ceria (CeO2) | DFT (r2SCAN) | unit-cell volume (Z = 4) 160.5 Å³
zirconium titanium nitride (ZrTi3N4) in No. 166 | SevenNet-l3i5 (machine-learned potential) | unit-cell volume (hexagonal axes, 24 atoms) 245.8 Å³ | volume per atom 10.24 Å³
BiSbSeTe2 in No. 10 | rev-vdW-DF2 | unit-cell volume (Z = 2) 330.0 Å³ | volume per atom 33.00 Å³
platinum copper germanide (PtCu6Ge) in No. 187 | SevenNet-l3i5 (machine-learned potential) | unit-cell volume 103.3 Å³ | number of atoms in the cell 8 | volume per atom 12.91 Å³
SnSiO4 in No. 65 | rigid-ion Morse (force field) | unit-cell volume 121.0 Å³ | number of formula units Z 2
LaRu2Cu2C in P4/mmm | r²SCAN+SOC | unit-cell volume 91.49 Å³ | number of formula units Z 1
Au8SbO4(AsO4)7 in No. 5 | DFT (r2SCAN) | unit-cell volume 1503 Å³ | number of formula units Z 2
MgCd2SSe2 in No. 156 | DFT-PBEsol | unit-cell volume 124.4 Å³ | number of atoms in the cell 6
LaCuOSe in No. 129 | HSE06+D3 | unit-cell volume (Z = 2) 137.7 Å³
VReS2Te2 in No. 187 | PBE+D3(BJ) | unit-cell volume (Z = 1) 122.8 Å³
gallium oxide (Ga2O3) in No. 194 | SCAN+rVV10 | unit-cell volume 101.5 Å³ | number of atoms in the cell 10
Zr2NbC2N in No. 139 | MACE-MPA-0 (machine-learned potential) | unit-cell volume 148.1 Å³ | number of atoms in the cell 12
cerium ruthenium silicide (CeRu2Si2) in No. 139 | AM05 | unit-cell volume 165.0 Å³ | number of atoms in the cell 10 | volume per atom 16.50 Å³
C3H3BrN2O3 in No. 11 | HSE06+D3 | unit-cell volume (24 atoms) 293.8 Å³
MgZnSiO4 in Imma | DFT-PBEsol | unit-cell volume (28 atoms) 267.7 Å³
Cd4ZnS3Se2 in R3m | r²SCAN+SOC | unit-cell volume (hexagonal axes) 764.4 Å³ | number of formula units Z 3
SnPt2S2Te3Se in No. 8 | rVV10 | unit-cell volume (18 atoms) 450.1 Å³
Mg-Pd-Ga compound Mg7Pd2Ga2 in No. 12 | DFT (r2SCAN) | unit-cell volume 402.8 Å³ | number of atoms in the cell 22 | volume per atom 18.31 Å³
Pt2GeSi in No. 51 | PET-MAD-S 1.6 (machine-learned potential) | unit-cell volume 123.6 Å³ | number of formula units Z 2
yttrium scandium nitride (YSc2N3) in No. 164 | hybrid DFT (HSE06) | unit-cell volume 74.16 Å³ | number of formula units Z 1 | volume per atom 12.36 Å³
copper iron bromide (Cu2FeBr4) in No. 121 | BEEF-vdW | unit-cell volume 387.0 Å³ | number of atoms in the cell 14
ScPS4 in No. 2 | r²SCAN+D4 | unit-cell volume 265.3 Å³ | number of atoms in the cell 12
Mn-Pd compound MnPd in No. 166 | RPBE (remark: not the ground state) | unit-cell volume (hexagonal axes) 94.75 Å³ | number of formula units Z 3
Hf-Tc-In compound Hf3Tc2In in No. 123 | DFT (r2SCAN) | unit-cell volume 112.5 Å³ | number of formula units Z 1